| crystal | space group | case | functional | result |
|---|---|---|---|---|
| YGe(001) [Cmcm]/BaTiO$_{3}$(110) [P4mm], lattice match 4 | - | - | r²SCAN+rVV10 | shortest interfacial contact distance 2.10 angstrom; interface dipole potential -0.378 eV |
| InGeTe3 | P-31m | sheet, 2 layers | PET-OMat-S+D3(BJ) (machine-learned potential) | energy of cleavage 0.33 J/m² |
| AlCr$_{2}$S$_{6}$Sc | #146 | - | DFT (r2SCAN) | electric field gradient V$_{zz}$ at Sc 0.039 ×10²¹ V/m²; quadrupole asymmetry parameter for scandium 0.00; magnitude of e²qQ/h at the Sc site 0.207 MHz; highest Sc NQR frequency 0.044 MHz; electric field gradient V$_{zz}$ at Al 0.24 ×10²¹ V/m²; quadrupole asymmetry parameter for aluminum 0.00 |
| MgPd$_{4}$ScSn$_{2}$ | #166 | - | DFT (r2SCAN) | mean atoms-in-molecules (AIM) charge on Sc 1.63 e; mean atoms-in-molecules (AIM) charge on Mg 1.62 e; mean atoms-in-molecules (AIM) charge on Pd -0.94 e; mean atoms-in-molecules (AIM) charge on Sn 0.25 e |